Calculated properties

Compound; Symmetry; Functional; Total magnetic moment per formula unit [Bohr magnetons]
Sc2Pd6B; P4/mmm, No. 123; DFT (r2SCAN); 0.00
HfTi2N2; Immm, No. 71; DFT (r2SCAN); 0.00